Simulation summary

Formula	Space group	Case	Functional	Remark	Result
Y2Mg6Zr	P6/mmm	-	r2SCAN	-	permittivity at 633 nm (ε1) -8.5; permittivity at 633 nm (ε2) 16
magnesium lanthanum zirconium oxide MgLa2ZrO6	R-3	biaxially strained by +1% in the (0001) plane	r2SCAN	-	electron effective mass 2.10 m_e
strontium aluminum oxide SrAl4O7	C2/c	V(Al), 8f site, fractional coordinates 0.12, 0.44, 0.77	HSE06	further charges may be stable	transition level above valence band (+2/+1) 0.34 eV; transition level below conduction band (+2/+1) 5.21 eV; transition level above valence band (+1/0) 0.49 eV; transition level below conduction band (+1/0) 5.06 eV; transition level above valence band (0/-2) 1.62 eV; transition level below conduction band (0/-2) 3.93 eV
GaO6Sb2	P42/mnm	-	r2SCAN	-	wavelength (dip in reflectance) 700 nm; reflectance (dip in reflectance) 2 %
2-MnP4	P-1	N on P's site, site 2i at 0.4 0.3 0.96	r2SCAN with HSE06 band edges	-	transition level above valence band (0/-1) 1.21 eV; transition level below conduction band (0/-1) 0.33 eV; transition level above valence band (-1/-2) 1.32 eV; transition level below conduction band (-1/-2) 0.22 eV
LaAuSn	P63mc	-	r2SCAN	-	mean phonon frequency 96 cm-1; Debye temperature of the mean phonon frequency 183 K; widest phonon gap 0 cm-1; zero point energy 17.8 meV/atom; isochoric specific heat at 298 K 0.161 J/(g K)
ordered AuSe0.5S0.5	Cm	-	r2SCAN+rVV10 and r2SCAN	signs depend on the cell's orientation	piezoelectric stress coefficient (e11) -0.16 C/m²; piezoelectric stress coefficient (e12) -0.05 C/m²; piezoelectric stress coefficient (e13) -0.14 C/m²; piezoelectric stress coefficient (e15) -0.04 C/m²; piezoelectric stress coefficient (e24) -0.13 C/m²; piezoelectric stress coefficient (e26) -0.13 C/m²
SSeTe6Zn8	Pmm2	neutral Te(Zn) (next to 1 S and 3 Te), 32-atom supercell, referenced to the pure elements	MACE-MPA-0+D3(BJ) (machine-learned potential)	-	formation energy 2.5 eV
Bi2S2Se	R-3m	-	HSE06+D3	-	formation energy -0.4 eV/atom
Na-Hf-Pd compound NaHfPd6	P4/mmm	-	r2SCAN	-	density 11.01 g/cm³; energy above competing phases 38 meV/atom; cohesive energy 4.49 eV/atom; states at Fermi level 0.74 per eV per atom
magnesium gallium tin oxide MgGa2SnO6	R3	electron transport	HSE06+SOC	-	Seebeck coefficient at 300 K (doping 1e+18 per cm³) -329 μV/K; Seebeck coefficient at 300 K (doping 1e+19 per cm³) -148 μV/K; Seebeck coefficient at 300 K (doping 1e+20 per cm³) -40 μV/K
Nb2S4Se2W	-	two-dimensional structure	GFN1-xTB (tight binding)	-	density of states within about 0.4 eV of the Fermi level 0.863 states/eV per atom
sodium dysprosium chloride Na3DyCl6	P21/c	-	r2SCAN+rVV10	-	mean Bader charge (Na) 0.89 e; mean Bader charge (Dy) 2.13 e; mean Bader charge (Cl) -0.80 e
indium niobium oxide InNbO4	I-4m2	-	AM05	-	calculated smallest direct gap 2.304 eV
iron silicide Fe6Si	R-3m	-	r2SCAN	doubtful: it includes the strain energy of another functional's geometry	formation energy -0.1 eV/atom
C6H8As2	P21/c	-	HLE17	-	calculated band gap 1.4 eV
Ca-Co compound Ca2Co	C2/m	-	r2SCAN+rVV10	-	formation energy 0.1 eV/atom
hafnium tin platinum selenide HfSn2PtSe8	-	two-dimensional structure	r2SCAN+D3(BJ)-ATM	-	electron affinity 4.9 eV
zinc-blende InP	F-43m	C(P)–V(In) complex	HSE06	C_P–v_In(+1) can rearrange into a lower defect; C_P–v_In(0) can rearrange into a lower defect; C_P–v_In can rearrange into a lower defect	transition level above valence band (+1/0) 0.55 eV; transition level below conduction band (+1/0) 0.80 eV
diamond cubic Si	Fd-3m	S on Si's site next to interstitial Ni	HSE06	S_Si–Ni_i(-1) has rearranged away from the named sites; shallow levels aren't counted	lowest stable charge -1 e
yttrium palladium silicide Y3Pd2Si3	Cmcm	-	r2SCAN	-	compliances at 0 K (S11) 6.42 1/TPa; compliances at 0 K (S22) 7.98 1/TPa; compliances at 0 K (S33) 7.52 1/TPa; compliances at 0 K (S12) -2.74 1/TPa; compliances at 0 K (S13) -0.87 1/TPa; compliances at 0 K (S23) -2.36 1/TPa
Tb-Cd compound TbCd2	P6/mmm	-	r2SCAN	-	bulk modulus 62 GPa
silver gold gallium sulfide AgAuGa2S4	I-4	(1,1) superlattice	PET-MAD-S 1.6 (machine-learned potential)	-	volume 21 Å³/atom
ordered Ga0.25Al0.75Sb	P-43m	-	PET-OMat-S (machine-learned potential)	-	volume 30 Å³/atom
PoSn(110)	F-43m	5.1 Å thick film	HSE12	doubtful: this k-mesh is coarse for a metal	surface ionization energy 5.0 eV
ytterbium aluminum germanide YbAl2Ge2	P-3m1	-	r2SCAN	-	absorption of a small sphere in water (400 to 700 nm) 6.5 μm²/μm³; absorption of a small sphere in water (700 to 1350 nm) 4.9 μm²/μm³
strontium silver ruthenium fluoride SrAg2RuF8	P2/m	-	r2SCAN	-	energy above hull 45 meV/atom; cohesive energy 4.01 eV/atom; density 5.20 g/cm³
calcium scandium bismuth oxide Ca2Sc4Bi3O2	I4/mmm	-	r2SCAN	-	states at Fermi level with spin-orbit coupling 0.33 per eV per atom
kesterite-type Ag2GeS4Zn	-	H(i)	r2SCAN with HSE06 band edges	-	transition level above valence band (+1/-1) 1.65 eV; transition level below conduction band (+1/-1) 0.51 eV
film of cubic AgI(110) on cubic Si(110), lattice match 3	-	-	r2SCAN+rVV10	-	work of separation 1.01 J/m²; shortest distance across 2.45 Å; interface dipole -0.0358 eV
potassium sodium oxide K5NaO3	C2/m	-	r2SCAN	-	hole mass (along b) 3.1 m_e; hole mass (at 2° from a) 23 m_e
V-Ni compound V3Ni2	I4/mmm	uniaxial [001] strain of -1%	BLYP	-	volume 13 Å³/atom